Calculated properties

When the Ni-Cu-Zn compound NiCu₄Zn₁₅ (P4/mmm) is calculated with r2SCAN, the states at the Fermi level is 0.21 per eV per atom. When holes in copper mercury aluminum telluride (CuHg₂AlTe₄) (Pmn2₁) is calculated with r²SCAN+SOC (remark: The undoped crystal's own electrons and holes change the coefficient by 10 μV/K or more up to 10¹⁸ per cm³ at 600 K and up to 10¹⁹ at 900 K, and the second set's often at heavier doping and lower temperature too. Those values, of which some even have their sign reversed, hang on the gap, and on giving electrons and holes the same relaxation time. r2SCAN usually makes a gap too narrow. HSE06 gives these bands a gap of 0.80 eV), the Seebeck coefficient at 300 K (doping 1e+20 per cm³) is 107 μV/K and the Seebeck coefficient at 300 K (doping 1e+21 per cm³) is 26 μV/K. When AgHgZnGaSe₄ (I4̄) is calculated with DD-r²SCANH with spin-orbit coupling, the calculated band gap is 1.16 eV. When the Sc-Ru-In compound Sc₃Ru₂In₃ (P6̄2m) is calculated with PBEsol, the density of states within about 0.2 eV of the Fermi level is 0.700 states/eV per atom, the shear modulus (Hill average) is 45.36 GPa, the Young's modulus (Hill average) is 118.6 GPa, the elastic constant C11 is 170.9 GPa, the elastic constant C12 is 86.64 GPa and the elastic constant C13 is 64.54 GPa.